First-principles data

Q: What does r2SCAN0 give for CsCl-type FeTi?
A: The spin moment per Ti atom is 1.55 μB and the spin moment per Fe atom is 3.01 μB.